PBEsol+DMFT gives IrRuO4 (space group P21/c) a γel of 14.094 mJ/(mol K²).
PBEsol+DMFT gives Co2RuSi2 (space group Fmmm) a γel of 21.750 mJ/(mol K²).